DFT results

Task: estimate the DFT-HSE06 result for Mg2WBe3C4 in P-3m1.
Answer: unit cell volume (Z = 2) 199.0 Å³

Task: estimate the HSE06+D3(BJ) result for MgNbVO2F8 in Cm.
Answer: unit cell volume (Z = 2) 384.0 Å³

Task: estimate the DFT (LDA) result for ScCuAl2 in P4/mmm.
Answer: volume of the conventional unit cell 61.27 Å³ and number of formula units Z 1

Q: What does PET-OMat-S+D3(BJ) (machine-learned potential) give for rock-salt YN in Fm-3m?
A: The unit cell volume (Z = 4) is 115.1 Å³.

Q: What does DFT (LDA) give for Y2SSe2 in No. 71?
A: The conventional cell volume (Z = 2) is 259.3 Å³.

Task: estimate the DFT-PBEsol result for MoSi2-type AlAu2.
Answer: volume of the unit cell (6 atoms) 96.85 Å³

Q: What does revPBE0+SOC give for BaCaAg2As2 in P-3m1?
A: The unit cell volume is 153.3 Å³ and the number of formula units Z is 1.

Task: estimate the MACE-MPA-0 (machine-learned potential) result for Zn3Ca in No. 221.
Answer: unit cell volume (4 atoms) 80.36 Å³ and volume per atom 20.09 Å³

Task: estimate the r2SCAN+SOC result for AgYSSe in No. 166.
Answer: volume of the unit cell (hexagonal axes, Z = 6) 560.2 Å³

Task: estimate the DFT-PBEsol result for SiC in P3m1.
Answer: cell volume V (Z = 5) 103.3 Å³ and volume per atom 10.33 Å³

Q: What does WC give for Sn3CdZnO8 in No. 8?
A: The volume of the conventional unit cell is 345.6 Å³ and the number of atoms in the cell is 26.

Q: What does MACE-MPA-0 (machine-learned potential) give for Zn9Li in P4/mmm?
A: The cell volume (Z = 1) is 149.6 Å³ and the volume per atom is 14.96 Å³.

Q: What does DFT-r2SCAN give for RhCsS2 in No. 166?
A: The volume of the unit cell (hexagonal axes) is 269.4 Å³ and the number of formula units Z is 3.

Task: estimate the DFT-r2SCAN result for HgK2SiO4 in No. 82.
Answer: unit cell volume (16 atoms) 254.1 Å³

Q: What does DFT-PBE give for rock-salt ZnS?
A: The unit-cell volume (Z = 4) is 132.9 Å³ and the volume per atom is 16.61 Å³.

Task: estimate the DFT-r2SCAN result for Ca2CuAlO5 in Ima2.
Answer: conventional cell volume 418.7 Å³ and number of formula units Z 4

Task: estimate the r2SCAN+rVV10 result for Al2InP3 in No. 9.
Answer: unit-cell volume 525.4 Å³ and number of formula units Z 4

Task: estimate the MS-PBEl result for CoNa5SeO2 in No. 123.
Answer: cell volume V (Z = 1) 178.0 Å³

Q: What does DFT-r2SCAN give for ZrBeYN3 in No. 63?
A: The unit cell volume (24 atoms) is 280.1 Å³.

Q: What does GFN1-xTB (tight binding) give for B2 NiSi?
A: The unit-cell volume is 26.04 Å³, the number of atoms in the cell is 2 and the volume per atom is 13.02 Å³.

Task: estimate the DFT-r2SCAN result for Hf3Zr5N8 in P3m1.
Answer: unit cell volume 189.7 Å³ and number of formula units Z 1

Task: estimate the DFT-r2SCAN result for Tb2OSeF2 in No. 176.
Answer: conventional cell volume 578.9 Å³ and number of atoms in the cell 36

Task: estimate the DFT-PBEsol result for Hg2Mg2SSe3 in No. 156.
Answer: unit cell volume (8 atoms) 212.7 Å³

Task: estimate the DFT-r2SCAN result for 2H-AlAgO2.
Answer: unit cell volume 87.98 Å³, number of atoms in the cell 8 and volume per atom 11.00 Å³

Task: estimate the DFT-r2SCAN result for Cr47C48Sb in No. 189.
Answer: cell volume (Z = 1) 794.9 Å³

Task: estimate the DFT-PBEsol result for RhKTe2 in No. 164.
Answer: unit cell volume (Z = 1) 110.0 Å³

Task: estimate the DFT-r2SCAN result for SrGa2N2 in R-3m.
Answer: cell volume (hexagonal axes) 215.5 Å³ and number of formula units Z 3

Task: estimate the DFT-r2SCAN result for Mg6S4SeTe in No. 8.
Answer: unit cell volume 597.5 Å³ and number of atoms in the cell 24

Task: estimate the r2SCAN+D3(BJ) result for AlB3N4 in No. 25.
Answer: volume of the unit cell 82.63 Å³, number of atoms in the cell 8 and volume per atom 10.33 Å³

Task: estimate the HSE06+D3 result for SmO2H2Br in No. 11.
Answer: volume of the conventional unit cell 151.3 Å³, number of atoms in the cell 12 and volume per atom 12.61 Å³

Q: What does revPBE give for cubic TaC?
A: The volume of the unit cell is 90.71 Å³, the number of atoms in the cell is 8 and the volume per atom is 11.34 Å³.

Task: estimate the PET-MAD-S 1.6+D3(BJ) (machine-learned potential) result for B4SbP3 in No. 215.
Answer: unit cell volume (Z = 1) 103.3 Å³